compound & symmetry & theory & depth of the n-type pinning level below the bottom of the conduction band [eV] & p-type dopability limit above the valence band edge [eV] \\
\hline
Cd$_2$Sn$_3$O$_8$ & C2/m & the study of doping limits (r2SCAN, against HSE06's band edges) & -1.10 & 1.37 \\